Simulation summary

InWN3 (space group Pmc21) by DFT-PBEsol => conventional cell volume 123.2 Å³, number of formula units Z 2
Al4NiRhRu2 (space group Pmm2, orthorhombic) by DFT-PBEsol => volume of the unit cell (8 atoms) 102.7 Å³
Ti2CuP3 (space group P-4m2, tetragonal) by DFT-HSE06 => unit cell volume 85.72 Å³, number of formula units Z 1, volume per atom 14.29 Å³
InGa3BSb5 (space group R3m) by DFT-HSE06 => conventional cell volume (hexagonal axes, 30 atoms) 834.9 Å³, volume per atom 27.83 Å³